First-principles data

formula  space group  method  result
rhombohedral Lu₂SeSn  R-3m  HISS  unit cell volume (hexagonal axes, 12 atoms) 311.6 Å³
rhombohedral Rh₃SiY₂  R-3m  PBEsol  volume of the conventional unit cell (hexagonal axes) 302.9 Å³; number of atoms in the cell 18
monoclinic Ga₃InP₃Sb  Cm  PET-OMAD-S (machine-learned potential)  unit cell volume (16 atoms) 374.3 Å³
orthorhombic B₄Fe₂Ta  Immm  r2SCAN  volume of the unit cell (14 atoms) 120.8 Å³
AsP  C2/m  r2SCAN+rVV10  volume of the conventional unit cell 188.0 Å³; number of formula units Z 4
tetragonal Ag₂MgSn  P4/mmm  PBEsol  volume of the conventional unit cell (Z = 1) 75.64 Å³
orthorhombic H₈HfSc₃  Cmmm  r2SCAN  volume of the unit cell 212.9 Å³; number of formula units Z 2
orthorhombic Co₂CuPt₂  Imm2  EAM (force field)  cell volume 126.1 Å³; number of formula units Z 2
tetragonal BiCaClO₂  P4mm  r2SCAN+rVV10  volume of the conventional unit cell (5 atoms) 104.3 Å³; volume per atom 20.86 Å³
rhombohedral Ca₂Ir₃Rh  R-3m  OFR2  unit cell volume (hexagonal axes, 18 atoms) 315.3 Å³
NaCd2InS4  Cm  vdW-DF-cx  unit cell volume (Z = 2) 417.0 Å³
orthorhombic N₃NbTi₂  Immm  AM05  volume of the conventional unit cell (12 atoms) 116.9 Å³
tetragonal Be₆Cu₂Pd  I4/mmm  r2SCAN+rVV10  unit cell volume (18 atoms) 169.4 Å³
rhombohedral BaMgO₆Ta₂  R3  PBEsol  conventional cell volume (hexagonal axes) 377.4 Å³; number of atoms in the cell 30; volume per atom 12.58 Å³
cubic MoRu₂Zn  Fm-3m  vdW-DF3-opt1  cell volume V (Z = 4) 222.4 Å³
orthorhombic WP₂ (tungsten diphosphide)  Cmc2₁  PBE  unit cell volume (12 atoms) 178.8 Å³
YAgSe2  C2/m  MACE-MPA-0 (machine-learned potential)  unit cell volume 431.9 Å³; number of atoms in the cell 16
TiW2N3  I4/mmm  PBEsol  unit cell volume (Z = 2) 118.2 Å³; volume per atom 9.846 Å³
Heusler AlPd₂Sc  -  MS2  unit cell volume (16 atoms) 254.4 Å³
rhombohedral N₅Sc₈  R-3m  r2SCAN  unit cell volume (hexagonal axes, Z = 3) 567.5 Å³
BeCdZn2Te4  P-4m2  PBEsol  volume of the conventional unit cell 222.6 Å³; number of formula units Z 1
antiperovskite Rb3AuO  Pm-3m  r2SCAN  unit cell volume (5 atoms) 167.2 Å³
monoclinic Cl₈Li₂NpSr  P2/m  r2SCAN+U  volume of the unit cell 328.1 Å³; number of formula units Z 1
monoclinic Ge₆MoSi₂Ti₂W  C2  PBEsol  unit cell volume 354.4 Å³; number of formula units Z 2